Q: What does r2SCAN give for SrLaAg2Ge2 (P-3m1)?
A: The hull distance is 8 meV per atom, the cohesive energy of the solid is 3.81 eV per atom, the Fermi-level density of states is 0.51 per eV per atom, the unrenormalised electronic heat capacity coefficient is 7.20 mJ/(mol K²) and the ρ_calc is 6.51 g/cm^3.